Simulation summary

Crystal & Symmetry & Case & Theory & Remark & Lowest stable net charge [e] \\
\hline
2H-moly disulfide & P6$_{3}$/mmc & V$_\text{S}$–Se$_\text{S}$ pair & HSE06 & Se_S–v_S(-1) has its parts in two layers; shallow levels aren't counted & -1 \\
bixbyite diindium trioxide & - & Zn$_\text{In}$–C$_\text{O}$ pair & HSE06 & shallow levels aren't counted & 3 \\
zinc-blende GaAs & F-43m & As on Ga's site next to a vacancy of Ga & HSE06 & As_Ga–v_Ga can rearrange into a lower defect; shallow levels aren't counted & -2 \\